Bi2Hf4PSb (P-3m1, trigonal); DFT-r2SCAN; nearest neighbours (Hf–P): 2.60 Å; nearest neighbours (Hf–Sb): 2.83 Å; nearest neighbours (Hf–Bi): 2.97 Å
C11H12O7S (P21/m); r2SCAN+rVV10; mean electron effective mass: 2.30 m_e
ScSiTe3 (R-3, rhombohedral); DFT-HSE06; formation energy: -0.83 eV/atom
AlBO3 (C2/m, monoclinic), temperature: 300; Boltzmann equation in r2SCAN; mean lattice thermal conductivity in r2SCAN at 300 K: 45.3 W/(m K); lattice thermal conductivity in its worst direction at 300 K by the Boltzmann equation in r2SCAN: 23.74 W/(m K); ratio of the best direction's lattice thermal conductivity to the worst's at 300 K by the Boltzmann equation in r2SCAN: 2.40; mean width of the phonons, as a share of their frequency, at 300 K by the Boltzmann equation in r2SCAN: 0.75 %; share of the lattice thermal conductivity that is tunnelling between modes at 300 K by the Boltzmann equation in r2SCAN: 1.10 %